Computed values

Calculations on NbP in I41md with GGA-PBEsol yield a cell volume of 124.5 Å³ and a number of atoms in the cell of 8.
Calculations on SnGe2STe2 in P-3m1, No. 164 with r²SCAN yield a cell volume (Z = 1) of 155.0 Å³ and a volume per atom of 25.83 Å³.
Calculations on Zr6AsSe2 in Pnnm, No. 58 with r²SCAN yield a volume of the unit cell of 730.8 Å³, a number of formula units Z of 4 and a volume per atom of 20.30 Å³.
Calculations on NbMo4 in I4/m with MACE-MPA-0 (machine-learned potential) yield a conventional cell volume (10 atoms) of 161.7 Å³ and a volume per atom of 16.17 Å³.
Calculations on FePt3Ni4 in Immm with GGA-PBEsol yield a cell volume (Z = 2) of 198.7 Å³.
With r²SCAN+rVV10, we obtain for Tl3YU2Te6 in C2/m, No. 12 a conventional cell volume (24 atoms) of 845.8 Å³.
With r²SCAN+rVV10, we obtain for W2Ag in Fmmm, No. 69 a cell volume V (12 atoms) of 192.5 Å³ and a volume per atom of 16.04 Å³.
Calculations on cubic perovskite BaZrO3 with optB88-vdW yield a volume of the conventional unit cell (5 atoms) of 75.56 Å³ and a volume per atom of 15.11 Å³.